orthorhombic Hf2ScN (space group Immm) by DFT-r2SCAN → unit cell volume (8 atoms) 140.3 Å³
RuGa2 (space group P4/mmm) by r²SCAN+SOC → unit cell volume (3 atoms) 50.15 Å³
LiCuS (space group C2/c) by DFT-HSE06 → unit cell volume 375.8 Å³, number of formula units Z 8
monoclinic PdSi6 (space group P2_1/m) by DFT-r2SCAN → unit cell volume 1327 Å³, number of atoms in the cell 70, volume per atom 18.96 Å³
tetragonal SnGa4As2S (space group I-42m) by r²SCAN+rVV10 → unit cell volume 377.6 Å³, number of atoms in the cell 16
monoclinic TaInSr2O6 (space group C2/m) by DFT-PBEsol → unit cell volume 267.6 Å³, number of atoms in the cell 20
tetragonal InCuRh2B (space group P4/mmm) by DFT-r2SCAN → unit cell volume (5 atoms) 67.45 Å³
tetragonal cadmium metaborate (space group I4/m) by r²SCAN+D3(BJ) → unit cell volume (14 atoms) 138.7 Å³, volume per atom 9.910 Å³
trigonal Cu2LaBaSb2 (space group P-3m1) by WC → unit cell volume (Z = 1) 156.7 Å³
trigonal AgNi2Ba2 (space group P-3m1) by DFT-r2SCAN → unit cell volume 155.9 Å³, number of formula units Z 1, volume per atom 31.18 Å³
orthorhombic PdCo4 (space group Immm) by DFT-PBEsol → unit cell volume (10 atoms) 113.4 Å³
orthorhombic CrY2SbO7 (space group Imma) by DFT-r2SCAN → unit cell volume 528.4 Å³, number of atoms in the cell 44, volume per atom 12.01 Å³